Simulation summary

HgSnTeO<sub>6</sub> [P-31c] by r2SCAN + spin-orbit coupling → valence spin splitting 0.00 meV, valence spin splitting coefficient α 0.00 eV Å, conduction spin splitting 0.00 meV, conduction spin splitting coefficient α 0.00 eV Å
K<sub>4</sub>U<sub>3</sub>PuS<sub>8</sub> [R-3m] by r2SCAN+rVV10 → energy of formation -1.82 eV/atom